According to LDA, CrWPt8Pd2 in Fmmm (remark: doubtful: it includes the strain energy of another functional's geometry) has a mixing enthalpy with respect to Pmmm WPt4Pd and Pmmm CrPt4Pd of -9.583 meV atom⁻¹.